Simulation summary

[r2SCAN meta-GGA] NiOs2Al3 (space group Cmmm): bulk modulus K = 223 GPa
[r2SCAN+rVV10] C8H8Cl4N4Zn (space group Cmcm): bulk modulus K = 20 GPa